DFT results

- orthorhombic Mg₆Pd₅Sb (space group Immm): r2SCAN minimum Mg–Pd interatomic distance 2.68 Å, minimum Mg–Sb interatomic distance 2.92 Å